First-principles data

With PET-OMat-S (machine-learned potential), we obtain for Al2 Ca1 Si2 [P4/nmm] a unit cell volume (10 atoms) of 200.1 Å³.
Calculations on Cd1 Mn1 Pt2 [P4/mmm] with DFT-HSE06 yield a unit cell volume (4 atoms) of 64.57 Å³ and a volume per atom of 16.14 Å³.